## LaBaLiS3 in Pnma, #62
r²SCAN results
minimum lithium–sulfur bond distance d_min: 2.39 angstrom
minimum lanthanum–sulfur bond distance d_min: 2.94 angstrom
minimum barium–sulfur bond distance d_min: 3.15 angstrom